Calculated properties

A magnesium-for-copper substitution (Mg_Cu) in NbCu2AgSe4 in P-42m (defect formation energy minimized over growth conditions) was studied in r2SCAN+rVV10 with HSE06 band edges (remark: further charges may be stable), where its ΔH_f (E_F = E_VBM + E_g/2) equals 1.65 eV.

Within DFT-r2SCAN, Ga7Te10 in R32 is found to have an ε_∞ (r2SCAN) of 9.02.